Calculated properties

Ra$_{3}$Mo$_{2}$O$_{6}$N$_{2}$ [R$\bar{3}$m, rhombohedral] / r²SCAN shifted to the HSE06 gap / onset of direct absorption at 1 per μm: 4.55 eV / calculated onset above band gap: 0.15 eV / onset of direct absorption at 10 per μm: 4.66 eV / direct absorption at 589 nm: 0.00 per μm / efficiency of an ideal solar cell 0.5 μm thick by direct absorption: 0.0 %